DFT results

r²SCAN+rVV10 gives the (11-20) rhombohedral Zr3W3Sb4Te10 surface (#160) a surface formation energy of 1.2 J m⁻².
r²SCAN+rVV10 predicts that monoclinic Au2ZrTe3 (#12) has a bulk elastic modulus of 48 GPa.